Calculated properties

We ran r2SCAN+rVV10 on Ag5Hg in Cmmm and found that its total magnetic moment per formula unit is 0.00 μB.

We ran r2SCAN+U on Cl4InPu in C2/c and found that its total magnetic moment per formula unit is 5.00 μB.

When CuO6V2 in C2/c is calculated with HSE06 (remark: the magnetic order is undecided), the total magnetic moment per formula unit is 0.00 μB.

When NiC3Bi in R-3m is calculated with r2SCAN+rVV10 (remark: the magnetic order is undecided), the total magnetic moment per formula unit is 0.2 μB.

When Ba2Cd(BO3)2 in C2/m is calculated with r2SCAN, the total magnetic moment per formula unit is 0.00 μB.

We ran r2SCAN0 on heazlewoodite (Ni3S2) and found that its total magnetic moment per formula unit is 4.0 μB.

We ran HSE06 on BiO6Sr2Ta in R3 and found that its total magnetic moment per formula unit is 0.00 μB.

When CrTa2O6 in P-1 is calculated with r2SCAN+U, the total magnetic moment per formula unit is 0.00 μB.